compound & space group & functional & remark & result & observed \\
\hline
RbNbSi3O9 & P-6c2 & r2SCAN & - & convex hull distance ΔE_hull 0.0 meV per atom; cohesion energy 6.29 eV per atom; ρ 3.36 g cm⁻³ & - \\
SnMgNd2O6 & #14 & r2SCAN & 4f levels left out & convex hull distance ΔE_hull 0.0 meV per atom; ρ 6.92 g cm⁻³; E_form (SOC) -3.029 eV per atom & - \\
C16H11BrN2O3 & #2 & r2SCAN+rVV10 & - & convex hull distance ΔE_hull 383 meV per atom; cohesion energy 5.15 eV per atom; ρ 1.79 g cm⁻³ & - \\
Sn3MgCl8 & #21 & r2SCAN+rVV10 & - & convex hull distance ΔE_hull 89 meV per atom; cohesion energy 3.27 eV per atom; ρ 3.08 g cm⁻³; E_form (SOC) -1.374 eV per atom & - \\
AlMgTlCl6 & #149 & r2SCAN+rVV10 & - & convex hull distance ΔE_hull 53 meV per atom; cohesion energy 3.58 eV per atom; ρ 3.25 g cm⁻³; E_form (SOC) -1.806 eV per atom & - \\
hulsite (Fe3O5B) & - & r2SCAN+U & - & convex hull distance ΔE_hull 0.0 meV per atom; ρ 4.75 g cm⁻³ & Fe3O5B (paigeite, Pbam): density = 4.7 g/cm³ \\
Rh2Pb2O7 & #227 & r2SCAN & - & convex hull distance ΔE_hull 0.0 meV per atom; cohesion energy 4.42 eV per atom; ρ 9.26 g cm⁻³; E_form (SOC) -1.062 eV per atom & - \\
Ge2SeI2 & #166 & r2SCAN+rVV10 & - & convex hull distance ΔE_hull 46 meV per atom; cohesion energy 2.98 eV per atom; ρ 5.37 g cm⁻³; E_form (SOC) -0.227 eV per atom & - \\
C12H10Cl2N2O2 & #2 & r2SCAN+rVV10 & - & convex hull distance ΔE_hull 356 meV per atom; cohesion energy 4.91 eV per atom; ρ 1.58 g cm⁻³ & - \\
C14H14CdCl2N2O & #2 & r2SCAN+rVV10 & - & convex hull distance ΔE_hull 198 meV per atom; cohesion energy 4.81 eV per atom; ρ 1.85 g cm⁻³ & - \\
SnTl4Te3 & #140 & r2SCAN+rVV10 & - & convex hull distance ΔE_hull 5 meV per atom; cohesion energy 2.88 eV per atom; ρ 8.63 g cm⁻³; E_form (SOC) -0.281 eV per atom & density = 8.53 g/cm³ (tetragonal, directly measured) \\
InFe2O4 & #8 & r2SCAN+U & - & convex hull distance ΔE_hull 61 meV per atom; ρ 5.83 g cm⁻³ & - \\
PdNiLiO4 & #74 & r2SCAN+U & - & convex hull distance ΔE_hull 0.0 meV per atom; ρ 5.46 g cm⁻³ & - \\
C12H14F3NO4SSn & P-1 & r2SCAN+rVV10 & - & convex hull distance ΔE_hull 294 meV per atom; cohesion energy 4.65 eV per atom; ρ 2.02 g cm⁻³; E_form (SOC) -0.465 eV per atom & - \\
Tm2SiI2 & #166 & r2SCAN+rVV10 & 4f levels left out & convex hull distance ΔE_hull 0.0 meV per atom; ρ 6.65 g cm⁻³; E_form (SOC) -1.290 eV per atom & - \\
CuK2CsF6 & #14 & r2SCAN & - & convex hull distance ΔE_hull 48 meV per atom; cohesion energy 3.69 eV per atom; ρ 3.62 g cm⁻³ & - \\
C6H5N3 & P21/m & r2SCAN+rVV10 & - & convex hull distance ΔE_hull 308 meV per atom; cohesion energy 5.04 eV per atom; ρ 1.46 g cm⁻³ & - \\
CeCsTe2 & #166 & r2SCAN+rVV10 & Two compounds that might be among its lowest competing phases, Cs3Ce11Te18 (structure by analogy, space group C2/m, with 32 atoms in its primitive cell) and CsCe3Te5 (structure by analogy, space group Pnma, with 36 atoms in its primitive cell), went uncalculated, so the energy above the hull may be too low & convex hull distance ΔE_hull 0.0 meV per atom & - \\
MnRa3N3 & #176 & r2SCAN+rVV10 & One compound that might be among its lowest competing phases, Ra8Mn3N9 (structure by analogy, space group P2_1/c, with 80 atoms in its primitive cell), went uncalculated, so the energy above the hull may be too low & convex hull distance ΔE_hull 0.0 meV per atom & - \\
Na2CsBN2 & #139 & r2SCAN & - & convex hull distance ΔE_hull 0.0 meV per atom; cohesion energy 3.74 eV per atom; ρ 3.63 g cm⁻³ & - \\
C8H16I4O4U & #14 & r2SCAN+rVV10 & - & convex hull distance ΔE_hull 189 meV per atom; cohesion energy 4.17 eV per atom; ρ 3.28 g cm⁻³; E_form (SOC) -0.466 eV per atom & - \\
Pa6BCl15 & #229 & r2SCAN+rVV10 & - & convex hull distance ΔE_hull 84 meV per atom; cohesion energy 5.01 eV per atom; ρ 5.20 g cm⁻³; E_form (SOC) -1.955 eV per atom & - \\
MgTl2F8 & #12 & r2SCAN & - & convex hull distance ΔE_hull 16 meV per atom; cohesion energy 3.66 eV per atom; ρ 6.77 g cm⁻³; E_form (SOC) -2.463 eV per atom & - \\
K3RbCs4F8 & #166 & r2SCAN & - & convex hull distance ΔE_hull 21 meV per atom; cohesion energy 3.68 eV per atom; ρ 3.96 g cm⁻³ & - \\
Na2SnF4 & C2/c & r2SCAN & - & convex hull distance ΔE_hull 63 meV per atom; cohesion energy 3.96 eV per atom; ρ 3.75 g cm⁻³; E_form (SOC) -2.681 eV per atom & - \\
SrAs2 & P21/c & r2SCAN+rVV10 & - & convex hull distance ΔE_hull 31 meV per atom; cohesion energy 3.60 eV per atom; ρ 4.83 g cm⁻³ & - \\
WNa2Cl6 & #14 & r2SCAN+U+rVV10 & - & convex hull distance ΔE_hull 0.0 meV per atom; ρ 3.47 g cm⁻³ & - \\
Ta2CaTl2O7 & #12 & r2SCAN+rVV10 & - & convex hull distance ΔE_hull 20 meV per atom; cohesion energy 6.29 eV per atom; ρ 8.72 g cm⁻³; E_form (SOC) -2.632 eV per atom & - \\
ZnNa2Cl2F2 & #12 & r2SCAN & - & convex hull distance ΔE_hull 25 meV per atom; cohesion energy 3.44 eV per atom; ρ 3.06 g cm⁻³ & - \\
C8H8CdN6S2 & #14 & r2SCAN+rVV10 & - & convex hull distance ΔE_hull 196 meV per atom; cohesion energy 4.71 eV per atom; ρ 2.07 g cm⁻³ & - \\
Co2ZnCaF8 & #65 & r2SCAN+U & - & convex hull distance ΔE_hull 37 meV per atom; ρ 4.12 g cm⁻³ & - \\
BaPb2S3 & Immm & r2SCAN+rVV10 & - & convex hull distance ΔE_hull 10 meV per atom; cohesion energy 4.20 eV per atom; ρ 6.33 g cm⁻³; E_form (SOC) -1.170 eV per atom & - \\